Calculated properties

* rock-salt scandium arsenide (ScAs): r2SCAN E above hull 0.0 meV/atom, cohesion energy 5.04 eV per atom, DOS at E<sub>F</sub> 0.11 per eV per atom, unrenormalized Sommerfeld coefficient γ<sub>0</sub> 0.50 mJ/(mol K²), mass per unit volume 4.85 g cm⁻³; vs expt.: cohesive energy = 945 kJ/mol (heats of formation)
* ZrTiIr<sub>6</sub> in Fm-3m, -1.6% uniaxial deformation along [001]: PBEsol+DMFT electronic specific heat coefficient 12.160 mJ/(mol K²)
* La2GdMg3Rh2Pt in Amm2: r2SCAN E above hull 4 meV/atom, cohesion energy 4.46 eV per atom, DOS at E<sub>F</sub> 0.56 per eV per atom, unrenormalized Sommerfeld coefficient γ<sub>0</sub> 11.79 mJ/(mol K²), mass per unit volume 7.54 g cm⁻³, SOC-corrected formation energy -0.725 eV per atom
* Ca<sub>5</sub>Sb<sub>3</sub> in P6<sub>3</sub>/mcm: r2SCAN+rVV10 E above hull 9 meV/atom, cohesion energy 3.62 eV per atom, DOS at E<sub>F</sub> 0.09 per eV per atom, unrenormalized Sommerfeld coefficient γ<sub>0</sub> 1.76 mJ/(mol K²), mass per unit volume 3.85 g cm⁻³, SOC-corrected formation energy -1.186 eV per atom
* AlInN<sub>2</sub> in Pmc2<sub>1</sub>: r2SCAN lowest zone-centre optic mode frequency (negative when imaginary) 98.56 cm⁻¹, directionally averaged linear coefficient of thermal expansion (CTE) at 300 K 3.487 ×10⁻⁶ K⁻¹, overall Grueneisen parameter (T = 300 K) 0.806, C<sub>p</sub>(300 K) 69.28 J/(mol K), entropy at 298.15 K 63.60 J/(mol K)
* ZrTiCu<sub>2</sub> in P4/mmm: r2SCAN E above hull 56 meV/atom, cohesion energy 4.64 eV per atom, DOS at E<sub>F</sub> 0.52 per eV per atom, unrenormalized Sommerfeld coefficient γ<sub>0</sub> 4.92 mJ/(mol K²), mass per unit volume 6.99 g cm⁻³
* Pd4PtAg4 in I4/mmm, +2% uniaxial strain along [001], other dimensions held: PBEsol+DMFT electronic specific heat coefficient 10.278 mJ/(mol K²)
* Li<sub>2</sub>TaO<sub>3</sub> in Immm: r2SCAN Cv (T = 50 K) 12.0 J/(mol K), Cv (T = 100 K) 36.6 J/(mol K), Cv (T = 200 K) 86.4 J/(mol K), Cv (T = 298 K) 113.4 J/(mol K), Cv (T = 600 K) 138.6 J/(mol K), Cv (T = 1000 K) 145.8 J/(mol K)
* Sc<sub>3</sub>RuPt<sub>2</sub> (10-10) in P-3m1, 3.9 Å thick layer: PBEsol+DMFT electronic specific heat coefficient 7.296 mJ/(mol K²)
* Ba<sub>3</sub>SiN<sub>3</sub> in Cmce: r2SCAN+rVV10 E above hull 73 meV/atom, cohesion energy 4.72 eV per atom, DOS at E<sub>F</sub> 0.17 per eV per atom, unrenormalized Sommerfeld coefficient γ<sub>0</sub> 2.73 mJ/(mol K²), mass per unit volume 4.47 g cm⁻³
* Mn<sub>2</sub>SnS<sub>4</sub> in Cmmm: r2SCAN lattice vibrational entropy at 50 K 19.6 J/(mol K), lattice vibrational entropy at 100 K 67.2 J/(mol K), lattice vibrational entropy at 200 K 154.0 J/(mol K), lattice vibrational entropy at 298 K 215.6 J/(mol K), lattice vibrational entropy at 600 K 332.5 J/(mol K), lattice vibrational entropy at 1000 K 420.7 J/(mol K)
* MgAl2Se4 in I-42m: PBEsol lowest zone-centre optic mode frequency (negative when imaginary) 85.18 cm⁻¹, directionally averaged linear coefficient of thermal expansion (CTE) at 300 K 7.336 ×10⁻⁶ K⁻¹, overall Grueneisen parameter (T = 300 K) 0.542, C<sub>p</sub>(300 K) 159.18 J/(mol K), entropy at 298.15 K 225.61 J/(mol K)
* TiSiC2 in P3m1: PBEsol lowest zone-centre optic mode frequency (negative when imaginary) 201.1 cm⁻¹, directionally averaged linear coefficient of thermal expansion (CTE) at 300 K 2.158 ×10⁻⁶ K⁻¹, overall Grueneisen parameter (T = 300 K) 0.476, C<sub>p</sub>(300 K) 64.20 J/(mol K), entropy at 298.15 K 52.08 J/(mol K)
* CrIr2 in Cm: PBEsol+DMFT electronic specific heat coefficient 7.236 mJ/(mol K²)
* Ir<sub>6</sub>Zn<sub>5</sub>Sn in Immm: r2SCAN E above hull 29 meV/atom, cohesion energy 4.66 eV per atom, DOS at E<sub>F</sub> 0.28 per eV per atom, unrenormalized Sommerfeld coefficient γ<sub>0</sub> 8.0 mJ/(mol K²), mass per unit volume 15.72 g cm⁻³, SOC-corrected formation energy -0.186 eV per atom
* Hf<sub>6</sub>C in P-31m: r2SCAN E above hull 51 meV/atom, cohesion energy 6.82 eV per atom, DOS at E<sub>F</sub> 0.53 per eV per atom, unrenormalized Sommerfeld coefficient γ<sub>0</sub> 8.68 mJ/(mol K²), mass per unit volume 12.74 g cm⁻³, SOC-corrected formation energy -0.283 eV per atom
* Ti2MoGa in P4/mmm: r2SCAN E above hull 11 meV/atom, cohesion energy 4.87 eV per atom, DOS at E<sub>F</sub> 0.58 per eV per atom, unrenormalized Sommerfeld coefficient γ<sub>0</sub> 5.52 mJ/(mol K²), mass per unit volume 6.89 g cm⁻³
* chromium phosphide (CrP) in Cmcm: PBEsol+DMFT electronic specific heat coefficient 6.066 mJ/(mol K²)
* CrFeRh in P-6m2: r2SCAN E above hull 139 meV/atom, cohesion energy 4.55 eV per atom, DOS at E<sub>F</sub> 0.43 per eV per atom, unrenormalized Sommerfeld coefficient γ<sub>0</sub> 3.06 mJ/(mol K²), mass per unit volume 8.95 g cm⁻³
* Ba2Au3InSn4 in P-4m2: r2SCAN E above hull 3 meV/atom, cohesion energy 3.59 eV per atom, DOS at E<sub>F</sub> 0.35 per eV per atom, unrenormalized Sommerfeld coefficient γ<sub>0</sub> 8.2 mJ/(mol K²), mass per unit volume 8.93 g cm⁻³, SOC-corrected formation energy -0.623 eV per atom
* ScAuSn in P63mc: r2SCAN E above hull 95 meV/atom, cohesion energy 4.33 eV per atom, DOS at E<sub>F</sub> 0.15 per eV per atom, unrenormalized Sommerfeld coefficient γ<sub>0</sub> 1.08 mJ/(mol K²), mass per unit volume 9.30 g cm⁻³, SOC-corrected formation energy -0.780 eV per atom
* RhAuIn<sub>4</sub> in P4/mmm: PBEsol+DMFT electronic specific heat coefficient 6.726 mJ/(mol K²)
* BiTi<sub>2</sub>O<sub>6</sub> in P-31m: PET-MAD, harmonic, on a structure that the potential relaxed and DFT didn't MLIP ratio of the top to the bottom of the first phonon gap (1 if gapless) 1, E<sub>ZP</sub> (ML potential) 66.6 meV/atom, vibrational entropy at 298 K by a learned potential 172.8 J/(mol K)
* SrZrGeO<sub>5</sub> in C2/c, element: Sr: r2SCAN, harmonic upper bound over lower bound of the lowest forbidden phonon frequency range (DFT-r2SCAN, 1 if there is none) 1.01, r2SCAN ZPE 65.6 meV/atom, entropy of lattice vibrations at 298 K at the r2SCAN level 169.6 J/(mol K), average vibrational frequency of Sr (r2SCAN) 127 cm⁻¹, mean force constant of Sr (r2SCAN) 115 N/m, single-axis r.m.s. atomic displacement √⟨u²⟩ of Sr at T = 0 K (r2SCAN meta-GGA) 0.0468 Å
* TiAuAl in P63/mmc: r2SCAN E above hull 0.0 meV/atom, cohesion energy 4.46 eV per atom, DOS at E<sub>F</sub> 0.57 per eV per atom, unrenormalized Sommerfeld coefficient γ<sub>0</sub> 4.05 mJ/(mol K²), mass per unit volume 9.19 g cm⁻³, SOC-corrected formation energy -0.589 eV per atom
* MgIr<sub>2</sub>Cu in C2/m: r2SCAN E above hull 122 meV/atom, cohesion energy 5.09 eV per atom, DOS at E<sub>F</sub> 0.74 per eV per atom, unrenormalized Sommerfeld coefficient γ<sub>0</sub> 7.00 mJ/(mol K²), mass per unit volume 13.95 g cm⁻³, SOC-corrected formation energy -0.145 eV per atom
* BaMnAsO<sub>6</sub> in P312: r2SCAN+U Cv (T = 50 K) 31.5 J/(mol K), Cv (T = 100 K) 70.2 J/(mol K), Cv (T = 200 K) 132.3 J/(mol K), Cv (T = 298 K) 169.2 J/(mol K), Cv (T = 600 K) 207.0 J/(mol K), Cv (T = 1000 K) 217.8 J/(mol K)
* CaGeIrO6 in P-31c: r2SCAN Cv (T = 50 K) 21.6 J/(mol K), Cv (T = 100 K) 61.2 J/(mol K), Cv (T = 200 K) 126.0 J/(mol K), Cv (T = 298 K) 164.7 J/(mol K), Cv (T = 600 K) 206.1 J/(mol K), Cv (T = 1000 K) 216.9 J/(mol K)
* MnPd<sub>8</sub>Te<sub>2</sub> in C2/m: r2SCAN E above hull 21 meV/atom, cohesion energy 4.01 eV per atom, DOS at E<sub>F</sub> 0.39 per eV per atom, unrenormalized Sommerfeld coefficient γ<sub>0</sub> 10.0 mJ/(mol K²), mass per unit volume 10.43 g cm⁻³, SOC-corrected formation energy -0.309 eV per atom
* an amorphous solid of 15.0% As, 10.0% Si, 75.0% Te by atoms: r2SCAN+rVV10 (remark: a learned potential made the glass) vibrational entropy at 300 K 5.65 k_B per atom, zero-point energy 22.1 meV/atom
* MgZnGe<sub>2</sub>O<sub>6</sub> in R3: PET-OMAD-S (machine-learned potential) directionally averaged linear coefficient of thermal expansion (CTE) at 300 K 7.494 ×10⁻⁶ K⁻¹, overall Grueneisen parameter (T = 300 K) 1.245, C<sub>p</sub>(300 K) 185.5 J/(mol K), entropy at 298.15 K 162.2 J/(mol K)
* PtIr<sub>2</sub> in P-3m1: PET-OMAD-S (machine-learned potential) entropy at 298.15 K 108.06 J/(mol K)